Simulation summary

We ran r2SCAN+rVV10 on P63/mmc Ti2AlN (0001) on top of Fm-3m TbAs (100) and found that its work of separation is 2.55 J/m², its shortest distance across is 2.56 Å and its contact potential is 0.916 eV.

When Fm-3m TiN (100) on top of C2/m Ga2O3 (100) is calculated with r2SCAN+rVV10 (remark: this method failed a lab check: work of separation), the work of separation is 2.24 J/m².